Compound, Space group, Functional, Result
scandium sesquichloride, "C2/m, monoclinic", r2SCAN+rVV10, m_e* (DOS) 4.2 m_e; effective density of states for electrons at T = 300 K 2.1e+20 cm^-3; splitting between the lowest and second-lowest conduction bands 0.03 eV; hole effective mass m_p* 3.8 m_e; m_h* (DOS) 4.1 m_e; effective density of states at the valence band edge at 300 K 2.1e+20 cm^-3
Ni9Ge2Sb, "P4/mmm, tetragonal", DFT (r2SCAN), plasma frequency 2.54 eV; RMS Fermi velocity 3.02 ×10⁵ m/s; product of resistivity and mean free path 24.0 ×10⁻¹⁶ Ω m²; minimum plasma frequency 2.22 eV; maximum plasma frequency 2.68 eV; ρ_0λ along the best axis 21.5 ×10⁻¹⁶ Ω m²
Li3NbS4, "I4_1/amd, tetragonal", r2SCAN+rVV10, shear modulus 31 GPa; modulus of elasticity 77 GPa
ReMn3Al2Ge2, P-4m2, DFT (r2SCAN), density 8.18 g cm⁻³; energy relative to competing phases 164 meV atom⁻¹; atomisation energy per atom 4.11 eV/atom; electronic density of states at the Fermi level N(E_F) 0.34 per eV per atom